Simulation summary

r2SCAN meta-GGA run on C5 Ti2 V4 in C2/m finished: unit cell volume = 222.0 Å³, number of formula units Z = 2, volume per atom = 10.09 Å³
WC run on Ga4 In2 P1 Sb5 in P3m1 finished: unit cell volume = 353.4 Å³, number of atoms in the cell = 12
DFT (PBEsol) run on Ba1 Mg1 S2 in Cmcm finished: unit cell volume (16 atoms) = 407.9 Å³
DFT-LDA run on PtSeTe in P3m1 finished: unit cell volume (Z = 1) = 63.60 Å³